[r²SCAN] tetragonal NiSr3O5 (space group I4/mcm, no. 140): E_f = -2.3 eV/atom
[r²SCAN] tetragonal Pt2Lu5Sb (space group I4/mcm, no. 140): E_f = -1.1 eV/atom
[r2SCAN+rVV10] monoclinic YLiCl4 (space group P2/c, no. 13): E_f = -2.5 eV/atom
[r²SCAN] CuZr3Te6 (space group P-31m), no spin: E_f = -0.9 eV/atom
[r2SCAN+U] MoReCl7 (space group P1): E_f = -1.0 eV/atom
[GGA-PBE] cubic double perovskite strontium aluminum tantalate: E_f = -3.1 eV/atom
[r2SCAN+rVV10] Hf2InB2 (space group P63/mmc): E_f = -0.8 eV/atom
[GGA-PBE] monoclinic ordered PdGe0.5Si0.5 (space group P21/m, no. 11): E_f = -0.5 eV/atom
[GGA-PBE] tetragonal CdNaAs (space group P4/nmm, no. 129): E_f = -0.4 eV/atom
[r2SCAN+rVV10] orthorhombic Ni2KP2 (space group Cmcm, no. 63): E_f = -0.6 eV/atom
[r²SCAN] tetragonal AlNaSiO4 (space group I-4, no. 82): E_f = -3.0 eV/atom [observed: AlNaSiO4 (nepheline, P63): formation enthalpy -2090.4 kJ/mol (298 K)]
[r²SCAN] trigonal Mg2YLu3B4 (space group P-3m1, no. 164): E_f = -0.4 eV/atom